{"compound": "I4/mmm ZrAl3(001) on I41/amd ThCl4(001)", "method": "r2SCAN+rVV10", "remark": "this method failed a lab check: work of separation", "work of separation [J/m²]": 0.52}
{"compound": "SrMg2Bi2(0001) deposited on SrHfO3(010)", "method": "r2SCAN+rVV10", "work of separation [J/m²]": 1.26, "shortest distance across [Å]": 2.04, "interface dipole [eV]": 1.26}
{"compound": "CaWO4(001) deposited on AlGa3N4(010) [wurtzite (11-20)]", "method": "r2SCAN+rVV10", "work of separation [J/m²]": 1.88, "shortest distance across [Å]": 1.79, "interface dipole [eV]": 0.35}
{"compound": "BaAg5(11-21) deposited on ZrC(100)", "method": "r2SCAN+rVV10", "work of separation [J/m²]": 1.64, "shortest distance across [Å]": 2.19, "contact potential [eV]": -0.66}